DFT results

La1 Sb2 Zn2 (space group Cmcm) by r2SCAN meta-GGA -> reflectance (λ = 450 nm) 57 %, reflectance (λ = 550 nm) 56 %, reflectance (λ = 633 nm) 58 %, reflectance (λ = 650 nm) 57 %
Al3 Pd3 Y2 Zr1 (space group Amm2) by r2SCAN meta-GGA -> reflectance (λ = 450 nm) 53 %, reflectance (λ = 550 nm) 56 %, reflectance (λ = 633 nm) 53 %, reflectance (λ = 650 nm) 52 %
La2 P3 Rh4 Sn1 (space group P-4m2) by r2SCAN meta-GGA -> reflectance (λ = 450 nm) 44 %, reflectance (λ = 550 nm) 46 %, reflectance (λ = 633 nm) 48 %, reflectance (λ = 650 nm) 48 %
Au2 Ca1 Mg2 Zn2 (space group R-3m) by r2SCAN meta-GGA -> reflectance (λ = 450 nm) 49 %, reflectance (λ = 550 nm) 75 %, reflectance (λ = 633 nm) 77 %, reflectance (λ = 650 nm) 78 %
Au6InSb (space group P4/mmm) by r2SCAN meta-GGA -> reflectance (λ = 450 nm) 67 %, reflectance (λ = 550 nm) 70 %, reflectance (λ = 633 nm) 74 %, reflectance (λ = 650 nm) 74 %
Bi1 In8 (space group I4/mmm) by r2SCAN meta-GGA -> reflectance (λ = 450 nm) 88 %, reflectance (λ = 550 nm) 87 %, reflectance (λ = 633 nm) 87 %, reflectance (λ = 650 nm) 87 %
CaCuSn2 (space group Cmcm) by r2SCAN meta-GGA -> reflectance (λ = 450 nm) 50 %, reflectance (λ = 550 nm) 52 %, reflectance (λ = 633 nm) 51 %, reflectance (λ = 650 nm) 52 %
Cs1 F7 Pb2 (space group Cmmm) by r2SCAN meta-GGA -> reflectance (λ = 450 nm) 4 %, reflectance (λ = 550 nm) 2 %, reflectance (λ = 633 nm) 20 %, reflectance (λ = 650 nm) 24 %
Ag1 Cu3 Sr4 (space group Pmm2) by r2SCAN meta-GGA -> reflectance (λ = 450 nm) 51 %, reflectance (λ = 550 nm) 64 %, reflectance (λ = 633 nm) 65 %, reflectance (λ = 650 nm) 65 %
Cu1 Ga2 Zn6 (space group Immm) by r2SCAN meta-GGA -> reflectance (λ = 450 nm) 72 %, reflectance (λ = 550 nm) 63 %, reflectance (λ = 633 nm) 74 %, reflectance (λ = 650 nm) 76 %
Cu1 Pd12 Sc3 (space group P4/mmm) by r2SCAN meta-GGA -> reflectance (λ = 450 nm) 67 %, reflectance (λ = 550 nm) 57 %, reflectance (λ = 633 nm) 49 %, reflectance (λ = 650 nm) 48 %
Co5 Fe1 (space group P4/mmm) by r2SCAN meta-GGA -> reflectance (λ = 450 nm) 57 %, reflectance (λ = 550 nm) 62 %, reflectance (λ = 633 nm) 64 %, reflectance (λ = 650 nm) 64 %
YMg4Al2 (space group Cmmm) by r2SCAN meta-GGA -> reflectance (λ = 450 nm) 70 %, reflectance (λ = 550 nm) 66 %, reflectance (λ = 633 nm) 69 %, reflectance (λ = 650 nm) 69 %
Ag3 Ga2 (space group Pnma) by r2SCAN meta-GGA -> reflectance (λ = 450 nm) 79 %, reflectance (λ = 550 nm) 78 %, reflectance (λ = 633 nm) 82 %, reflectance (λ = 650 nm) 82 %
La3SeS2 (space group P-3m1) by r2SCAN+rVV10 -> reflectance (λ = 450 nm) 22 %, reflectance (λ = 550 nm) 22 %, reflectance (λ = 633 nm) 58 %, reflectance (λ = 650 nm) 63 %
Ga3 Ir1 Y2 (space group Cm) by r2SCAN meta-GGA -> reflectance (λ = 450 nm) 47 %, reflectance (λ = 550 nm) 51 %, reflectance (λ = 633 nm) 54 %, reflectance (λ = 650 nm) 54 %
Ga1 Rh3 (space group Imm2) by r2SCAN meta-GGA -> reflectance (λ = 450 nm) 65 %, reflectance (λ = 550 nm) 67 %, reflectance (λ = 633 nm) 66 %, reflectance (λ = 650 nm) 67 %
Sn1 Ta3 Te6 (space group P63/mcm) by r2SCAN+rVV10 -> reflectance (λ = 450 nm) 39 %, reflectance (λ = 550 nm) 39 %, reflectance (λ = 633 nm) 39 %, reflectance (λ = 650 nm) 39 %
Hf1 N8 Sc3 Zr4 (space group R-3m) by r2SCAN meta-GGA -> reflectance (λ = 450 nm) 4 %, reflectance (λ = 550 nm) 83 %, reflectance (λ = 633 nm) 89 %, reflectance (λ = 650 nm) 90 %
Ac2 N4 Sr3 (space group C2/m) by r2SCAN meta-GGA -> reflectance (λ = 450 nm) 27 %, reflectance (λ = 550 nm) 30 %, reflectance (λ = 633 nm) 25 %, reflectance (λ = 650 nm) 25 %
Sc4PdZnAl2 (space group R-3m) by r2SCAN meta-GGA -> reflectance (λ = 450 nm) 44 %, reflectance (λ = 550 nm) 48 %, reflectance (λ = 633 nm) 50 %, reflectance (λ = 650 nm) 51 %
Ga1 Se3 Y4 (space group Cmmm) by r2SCAN meta-GGA -> reflectance (λ = 450 nm) 29 %, reflectance (λ = 550 nm) 33 %, reflectance (λ = 633 nm) 39 %, reflectance (λ = 650 nm) 40 %
Au2 Pd1 Te4 (space group Imma) by r2SCAN+rVV10 -> reflectance (λ = 450 nm) 46 %, reflectance (λ = 550 nm) 51 %, reflectance (λ = 633 nm) 54 %, reflectance (λ = 650 nm) 55 %
LaAs (space group Pm-3m) by r2SCAN+rVV10 -> reflectance (λ = 450 nm) 52 %, reflectance (λ = 550 nm) 41 %, reflectance (λ = 633 nm) 33 %, reflectance (λ = 650 nm) 32 %